| formula | symmetry | theory | spin polarisation of current [%] |
|---|---|---|---|
| C16H12FeN6S4 | #14 | r²SCAN+rVV10 | -97 |